First-principles data

Compound  Symmetry  Case  Method  Result
Mg3Au5  Cmmm  -  r²SCAN  absorptive part of the interband relative permittivity at 3 eV 5.0; absorptive part of the interband relative permittivity at 5 eV 3.8
Y$_{6}$Sb$_{5}$S  C2/m, #12  -  r2SCAN+rVV10  C$_{46}$ 19.3 GPa
Y$_{3}$MgZn$_{4}$(10$\bar{1}$1) slab  R$\bar{3}$m, #166  terminated by a half layer of Zn, with Y, Zn, Y, Zn and Y beneath  r²SCAN  electron work function 3.23 eV
NiAl$_{2}$  P$\bar{6}$2m, #189  -  MACE-MPA-0 (machine-learned potential)  volume 13.3 Å³ per atom